First-principles data

r2SCAN gives monoclinic Ca2PtGe2 [C2/m] a formation energy relative to the convex hull of 1 meV atom⁻¹, a cohesive energy of 4.42 eV atom⁻¹, a total DOS at the Fermi energy of 0.32 per eV per atom, a γ_band of 3.80 mJ/(mol K²), a crystal density of 6.44 g/cm³ and a formation energy per atom including spin-orbit coupling of -0.891 eV atom⁻¹.
r2SCAN predicts that monoclinic Ba3Pt3Zn [C2/m] has a formation energy relative to the convex hull of 45 meV atom⁻¹, a cohesive energy of 4.30 eV atom⁻¹, a total DOS at the Fermi energy of 0.36 per eV per atom, a γ_band of 5.95 mJ/(mol K²), a crystal density of 9.25 g/cm³ and a formation energy per atom including spin-orbit coupling of -0.731 eV atom⁻¹.
r2SCAN gives orthorhombic CaLaSn2 [Amm2] a formation energy relative to the convex hull of 32 meV atom⁻¹, a cohesive energy of 3.96 eV atom⁻¹, a total DOS at the Fermi energy of 0.65 per eV per atom, a γ_band of 6.16 mJ/(mol K²), a crystal density of 5.53 g/cm³ and a formation energy per atom including spin-orbit coupling of -0.827 eV atom⁻¹.
r2SCAN gives orthorhombic Sc4InGa3 [Pmm2] a formation energy relative to the convex hull of 53 meV atom⁻¹, a cohesive energy of 3.98 eV atom⁻¹, a total DOS at the Fermi energy of 0.73 per eV per atom, a γ_band of 13.76 mJ/(mol K²) and a crystal density of 4.98 g/cm³.
r2SCAN+rVV10 gives trigonal BaSrPd [P3m1] a formation energy relative to the convex hull of 39 meV atom⁻¹, a cohesive energy of 3.26 eV atom⁻¹, a total DOS at the Fermi energy of 0.39 per eV per atom, a γ_band of 2.73 mJ/(mol K²) and a crystal density of 4.37 g/cm³.
r2SCAN gives orthorhombic TaVCo [Imma] a formation energy relative to the convex hull of 27 meV atom⁻¹, a cohesive energy of 5.95 eV atom⁻¹, a total DOS at the Fermi energy of 1.00 per eV per atom, a γ_band of 7.08 mJ/(mol K²), a crystal density of 11.79 g/cm³ and a formation energy per atom including spin-orbit coupling of -0.170 eV atom⁻¹.
r2SCAN gives Zr5PdZn4 [P4/mmm] a formation energy relative to the convex hull of 27 meV atom⁻¹, a cohesive energy of 4.21 eV atom⁻¹, a total DOS at the Fermi energy of 0.43 per eV per atom, a γ_band of 10.2 mJ/(mol K²) and a crystal density of 7.43 g/cm³.
r2SCAN gives Mg6In2N [P4/mmm] a formation energy relative to the convex hull of 36 meV atom⁻¹, a cohesive energy of 2.52 eV atom⁻¹, a total DOS at the Fermi energy of 0.29 per eV per atom, a γ_band of 6.30 mJ/(mol K²) and a crystal density of 3.78 g/cm³.
r2SCAN predicts that monoclinic La2Ni5Al5 [Pm] has a formation energy relative to the convex hull of 46 meV atom⁻¹, a cohesive energy of 4.65 eV atom⁻¹, a total DOS at the Fermi energy of 0.63 per eV per atom, a γ_band of 17.9 mJ/(mol K²) and a crystal density of 6.03 g/cm³.
r2SCAN predicts that cubic ZrMn [Fd-3m] has a formation energy relative to the convex hull of 20 meV atom⁻¹, a cohesive energy of 4.57 eV atom⁻¹, a total DOS at the Fermi energy of 0.71 per eV per atom, a γ_band of 3.36 mJ/(mol K²) and a crystal density of 6.53 g/cm³.
r2SCAN predicts that orthorhombic Mn2FeAl [Pmm2] has a formation energy relative to the convex hull of 42 meV atom⁻¹, a cohesive energy of 3.82 eV atom⁻¹, a total DOS at the Fermi energy of 0.53 per eV per atom, a γ_band of 5.00 mJ/(mol K²) and a crystal density of 6.03 g/cm³.
r2SCAN gives orthorhombic ZrIrGa2 [Cmcm] a formation energy relative to the convex hull of 25 meV atom⁻¹, a cohesive energy of 5.39 eV atom⁻¹, a total DOS at the Fermi energy of 0.37 per eV per atom, a γ_band of 3.52 mJ/(mol K²), a crystal density of 10.57 g/cm³ and a formation energy per atom including spin-orbit coupling of -0.764 eV atom⁻¹.